First-principles data

r2SCAN + spin-orbit coupling run on K4BeP2 (R-3m) finished: n_i(900 K) = 1.1e+16 per cm³
r2SCAN + spin-orbit coupling run on SbAsSe3 (P21/m) (remark: The undoped crystal's own electrons and holes change the coefficient by 10 μV/K or more up to 10¹⁹ per cm³ at 600 K and up to 10²⁰ at 900 K, and the second set's often at heavier doping and lower temperature too. Those values, of which some even have their sign reversed, hang on the gap, and on giving electrons and holes the same relaxation time. r2SCAN usually makes a gap too narrow. HSE06 gives these bands a gap of 0.54 eV) finished: n_i(300 K) = 3.7e+16 per cm³, n_i(600 K) = 3.7e+18 per cm³, n_i(900 K) = 2.7e+19 per cm³